magnesium nickel germanide (MgNiGe) (Pnma, orthorhombic)
functional: r²SCAN, harmonic
ratio of the lowest phonon gap's upper edge to its lower (1 if there is no gap) by r2SCAN: 1
zero-point energy by r2SCAN: 34.7 meV per atom
vibrational entropy at 298 K by r2SCAN: 91.2 J/(mol K)